DFT results

1T-HfSe2 (space group P-3m1) by DFT-LDA => cell volume 68.83 Å³, number of formula units Z 1
KRbS3 (space group Cmc21, no. 36) by MACE-MPA-0 (machine-learned potential) => cell volume (Z = 4) 613.0 Å³, volume per atom 30.65 Å³
Sn2Te (space group P63/mmc) by r²SCAN+SOC => cell volume (6 atoms) 183.3 Å³
GeSi3Sn2 (space group P3m1, no. 156) by SevenNet-l3i5 (machine-learned potential) => cell volume 152.5 Å³, number of atoms in the cell 6, volume per atom 25.41 Å³
GaMg6Zn (space group Pm-3, no. 200) by N12-SX => cell volume (Z = 1) 160.6 Å³, volume per atom 20.07 Å³
BrI2Na3 (space group Imm2, no. 44) by r²SCAN => cell volume 490.3 Å³, number of formula units Z 2, volume per atom 40.85 Å³
Au2Ag2Ga (space group C2/c) by HSEsol => cell volume 331.6 Å³, number of formula units Z 4
Pb2S2SnTe (space group P-3m1, no. 164) by r²SCAN => cell volume 170.7 Å³, number of atoms in the cell 6, volume per atom 28.45 Å³